Within DFT-PBEsol, Ag2 Cd1 Se4 Si1 (I-42m) is found to have a conventional cell volume (16 atoms) of 400.1 Å³ and a volume per atom of 25.01 Å³.

Within DFT-HSE06, Al3 Ga1 P4 (P-43m) is found to have a unit-cell volume of 164.0 Å³ and a number of formula units Z of 1.

Al1 Ga6 Y1 (P4/mmm) was studied in DFT-r2SCAN, where its unit cell volume equals 146.9 Å³, its number of atoms in the cell equals 8 and its volume per atom equals 18.36 Å³.

Within r2SCAN+rVV10, Nb1 O4 Se1 (P1) is found to have a volume of the unit cell (Z = 12) of 1054 Å³.

Within DFT-PBE, Pb3 S2 Se1 (I4/mmm) is found to have a volume of the unit cell of 337.2 Å³ and a number of formula units Z of 2.

Within DFT (LDA), Cl2 Cu1 F1 V1 (P2/m) (remark: not the ground state) is found to have a unit cell volume of 82.16 Å³ and a number of formula units Z of 1.

LiGdAl2 (Fm-3m) was studied in DFT-r2SCAN, where its cell volume V (16 atoms) equals 326.6 Å³.

Within DFT-HSE06, Bi1 Hg1 Sr1 (P63mc) is found to have a cell volume (6 atoms) of 200.1 Å³ and a volume per atom of 33.35 Å³.

Within mBEEF, Li1 S2 Y1 (I41/amd) is found to have a volume of the conventional unit cell of 329.6 Å³ and a number of atoms in the cell of 16.

Within DFT-r2SCAN, L12 NbRu3 is found to have a unit cell volume of 58.21 Å³, a number of atoms in the cell of 4 and a volume per atom of 14.55 Å³.

Ba3Ti2O6 (I4/mmm) was studied in r2SCAN+U, where its volume of the conventional unit cell equals 348.3 Å³ and its number of atoms in the cell equals 22.

Within rVV10, Janus SnSSe is found to have a unit cell volume (Z = 1) of 75.93 Å³ and a volume per atom of 25.31 Å³.

Co1 Ir1 Sc2 (Fm-3m) was studied in DFT-r2SCAN, where its unit cell volume equals 258.7 Å³ and its number of formula units Z equals 4.

Bi1 La2 Pb1 (Cmcm) was studied in DFT-r2SCAN, where its unit cell volume (16 atoms) equals 567.7 Å³.

Al3 Ga4 N5 P2 (Cm) was studied in DFT-PBEsol, where its volume of the unit cell (28 atoms) equals 369.2 Å³.

3C-SiC (F-43m) was studied in PET-OMat-S (machine-learned potential), where its cell volume equals 83.82 Å³, its number of atoms in the cell equals 8 and its volume per atom equals 10.48 Å³.

Within DFT-PBE, tetragonal BTO (P4mm) is found to have a unit cell volume (5 atoms) of 66.75 Å³.

Within DFT-PBE, InGaAlP3 (Cm) is found to have a unit-cell volume of 270.6 Å³ and a number of atoms in the cell of 12.

Nd2CoOs3 (R-3m) was studied in DFT-r2SCAN, where its conventional cell volume (hexagonal axes) equals 328.9 Å³ and its number of formula units Z equals 3.

La2 N1 P1 Se4 (P21) was studied in r2SCAN+rVV10, where its unit cell volume (Z = 2) equals 386.1 Å³ and its volume per atom equals 24.13 Å³.

Within DFT-HSE06, Au2 Se4 Sn1 Zn1 (I-4) is found to have a unit cell volume (16 atoms) of 417.8 Å³.

Ca1 P2 Pd2 Sr1 (Pmm2) was studied in DFT-HSE06, where its unit-cell volume equals 126.1 Å³ and its number of formula units Z equals 1.

La2RhSn4 (Amm2) was studied in PET-OMat-S (machine-learned potential), where its unit cell volume equals 380.1 Å³ and its number of formula units Z equals 2.

Within DFT-PBEsol, CO2 (carbon dioxide) (P6222) is found to have a cell volume V (9 atoms) of 72.85 Å³ and a volume per atom of 8.095 Å³.

Within DFT-PBEsol, Li2PbGeSe2S2 (Fmm2) is found to have a unit-cell volume of 689.7 Å³, a number of atoms in the cell of 32 and a volume per atom of 21.55 Å³.

LiZn4N3 (R-3m) was studied in DFT-r2SCAN, where its cell volume (hexagonal axes, Z = 3) equals 267.6 Å³.

Within N12, Al1 Si1 Ta1 (P3212) is found to have a volume of the unit cell (Z = 3) of 136.6 Å³.

Li2 Mg1 S6 Y3 (C2/m) was studied in DFT-r2SCAN, where its volume of the unit cell equals 477.3 Å³, its number of formula units Z equals 2 and its volume per atom equals 19.89 Å³.

Within DFT-r2SCAN, In (indium) (R-3m) is found to have a unit cell volume (hexagonal axes, 9 atoms) of 237.0 Å³.

Ti2Cd2O (P-3m1) was studied in DFT-r2SCAN, where its unit cell volume equals 76.95 Å³, its number of formula units Z equals 1 and its volume per atom equals 15.39 Å³.

Ba3 Nb1 O9 Sr1 Ta1 (P3m1) was studied in DFT (LDA), where its cell volume (15 atoms) equals 223.9 Å³ and its volume per atom equals 14.93 Å³.

Hg2 S3 Zn1 (P1) was studied in DFT (LDA), where its unit cell volume (Z = 2) equals 238.2 Å³ and its volume per atom equals 19.85 Å³.